Calculated properties

Q: What does r2SCAN meta-GGA give for In3Y12La in P4/mmm?
A: The La 5d partial density of states at the Fermi level per eV per La atom is 0.93, the La 4f partial density of states at the Fermi level per eV per La atom is 0.11, the Y 4d partial density of states at the Fermi level per eV per Y atom is 0.87, the In 5s partial density of states at the Fermi level per eV per In atom is 0.013 and the In 5p partial density of states at the Fermi level per eV per In atom is 0.31.

Q: What does r2SCAN meta-GGA give for the (100) surface plane of B2 AgYb (terminated by a half-occupied layer of Ag over Yb)?
A: The outward shift δz of outer Ag atoms with respect to mid-slab is -0.13 Å.

Q: What does the study of a defect (r2SCAN+rVV10, along one configuration coordinate) give for Be(Al) in Al3SbBr6 in P21?
A: The width of the acceptor-related luminescence band at room temperature is 0.48 eV and the defect electron-phonon coupling strength (Huang-Rhys S) is 19.6.

Task: estimate the r2SCAN meta-GGA result for Sr2AlOsO6 in Fm-3m.
Answer: enthalpy of formation -2.63 eV atom⁻¹

Q: What does r2SCAN with HSE06 band edges give for F(O) in NZP-type BaZr4P6O24 (on the 18f position with (x, y, z) = (0.07, 0.22, 0.7))?
A: The (1-/1+) defect level above the top of the valence band is 4.20 eV and the (1-/1+) defect level below the bottom of the conduction band is 2.23 eV.

Task: estimate the rev-vdW-DF2 result for VPbO3Cl in Pnma.
Answer: enthalpy of formation -2.03 eV atom⁻¹

Task: estimate the r2SCAN meta-GGA result for the Mössbauer hyperfine parameters of 193Ir in Ir19Ca5Si12 in P-62m.
Answer: average isomer shift relative to Ir metal -0.18 mm/s

Q: What does r2SCAN+rVV10 give for AmCuRbS3 in Cmcm?
A: The total magnetic moment per atom is 0.00 Bohr magnetons per atom.

Q: What does r2SCAN+rVV10 with HSE06 band edges give for ZnPS3 on GaSe (remark: this method failed a lab check: barrier for holes)?
A: The band offset VBM(GaSe) − VBM(ZnPS3) is 0.380 eV.

Q: What does r2SCAN+rVV10 give for ThAg2Rb2Te4 in C2/m?
A: The electron effective mass m_n* (density of states) is 0.77 m_0, the effective density of states at the conduction band edge at 300 K is 1.7e+19 cm^-3, the energy difference between the first and second conduction bands is 0.95 eV, the effective mass of holes is 0.66 m_0, the m_dh* is 1.4 m_0 and the N_V (300 K) is 4.1e+19 cm^-3.

Q: What does PET-MAD-S 1.6 (machine-learned potential) give for Al4CuPdSc2 in Amm2?
A: The atomic volume is 16.8 Å³ per atom.

Task: estimate the DFT (PBEsol) result for Hg2Mg3S2Te3 in Imm2.
Answer: enthalpy of formation -0.70 eV atom⁻¹

Q: What does r2SCAN meta-GGA give for the (0001) surface plane of RhPdO2 in R-3m (terminated by Pd over O)?
A: The work function Φ is 4.11 eV.

Task: estimate the r2SCAN meta-GGA result for Y2ScGa6 in P6/mmm.
Answer: ε_2 at 0.5 eV excluding the intraband (Drude) term 13, ε_2 at 0.75 eV excluding the intraband (Drude) term 9.8, ε_2 at 1 eV excluding the intraband (Drude) term 9.1, ε_2 at 1.25 eV excluding the intraband (Drude) term 12, ε_2 at 1.5 eV excluding the intraband (Drude) term 18 and ε_2 at 2 eV excluding the intraband (Drude) term 17

Q: What does r2SCAN+rVV10 give for K2YPuTe4 in P2/m?
A: The VB1–VB2 splitting in the spin channel of the VBM is 0.09 eV.

Q: What does r2SCAN+rVV10 with HSE06 band edges give for V(O) in BiO4N in Pcca (defect at 4d (0.25, 0, 0.01), referenced to the host's decomposition phases) (remark: further charges may be stable)?
A: The defect formation energy at the valence band maximum (q = +2) is -1.13 eV, the defect formation energy at the valence band maximum (q = +1) is 1.60 eV and the defect formation energy at the valence band maximum (q = 0) is 4.12 eV.

Task: estimate the r2SCAN+SOC result for BAl3AsSb3 in R3m.
Answer: N(E) within ~0.2 eV of E_F 0.015 states/eV per atom

Task: estimate the MS-PBEl result for Ag2AsOF5 in Imm2.
Answer: strong-absorption onset (α = 10 μm⁻¹) 5.303 eV, R(589 nm) 5.492 %, index of refraction at 589 nm 1.610, k (589 nm) 0.042, index of refraction at 193 nm 1.737 and k (193 nm) 0.337

Task: estimate the r2SCAN meta-GGA result for ZrMn3Pd12 in P4/mmm.
Answer: mean Bader charge on zirconium atoms 1.82 e, mean Bader charge on manganese atoms 0.96 e and mean Bader charge on palladium atoms -0.39 e

Q: What does r2SCAN meta-GGA give for GaRuFeMn in Cm?
A: The enthalpy of formation is -0.17 eV atom⁻¹.

Task: estimate the r2SCAN meta-GGA result for NaPTeO5 in P-1.
Answer: energy above the convex hull 0.0 meV per atom, energy of cohesion 4.55 eV atom⁻¹, ρ 4.09 g/cm3 and formation enthalpy with spin-orbit coupling -1.928 eV atom⁻¹

Task: estimate the r2SCAN+rVV10 result for Cs4OIBr in P21/m.
Answer: computed smallest direct band-gap energy E_g,dir 2.20 eV and computed band-gap energy (incl. SOC) 2.18 eV

Q: What does r2SCAN+D3(BJ) give for a sheet of InGaSe2 (two layers, turned 180°, Se over Se)?
A: The adhesion energy between the two layers is 0.161 J/m2.

Task: estimate the r2SCAN meta-GGA result for NbMg3Rb2F12 in R-3m.
Answer: atomic volume 15.5 Å³ per atom

Task: estimate the DD-RSH-CAM result for V(O) in α-PbO2-type GeO2 (remark: further charges may be stable).
Answer: (0/2+) defect level above the top of the valence band 3.93 eV and (0/2+) defect level below the bottom of the conduction band 1.32 eV

Task: estimate the r2SCAN+rVV10 result for the (110) surface plane of HgTl2SiTe4 in I-42m.
Answer: surface ionization potential 4.51 eV

Q: What does MS-B86bl give for V(Te)[0] (next to 4 Cd) in Hg2Cd3Se2Te3 in Cm (30-atom cell, μ_i = μ_i(pure element)) (remark: doubtful: it includes the strain energy of another functional's geometry)?
A: The ΔE_f is 2.35 eV.

Task: estimate the r2SCAN+rVV10 result for the rutile-type TiO2(101)/Rh(111) interface (remark: this method failed a lab check: a work of adhesion's change between two substrates).
Answer: reversible work per unit area to separate the interface into two free surfaces 1.52 J/m2, interfacial work of adhesion (bounded above by 2γ of the metal) 1.52 J/m2 and equilibrium wetting angle θ_eq 116 °

Task: estimate the r2SCAN meta-GGA result for FeCo2O4 in Imma.
Answer: computed E_gap 0.14 eV

Q: What does r2SCAN+U give for ScFe2Ba3O9 in P-3m1?
A: The worst-axis ρ_0λ is 39.4 ×10⁻¹⁶ Ω m² and the spin polarization P of the electric current is 93 %.

Q: What does r2SCAN meta-GGA give for TaIn3O6 in P312?
A: The enthalpy of formation is -2.10 eV atom⁻¹.

Q: What does r2SCAN meta-GGA give for Cs4Pa3UO12 in Im-3m?
A: The average Bader volume of Cs is 27.9 Å^3, the average Bader volume of Pa is 15.8 Å^3, the average Bader volume of U is 15.6 Å^3 and the average Bader volume of O is 14.2 Å^3.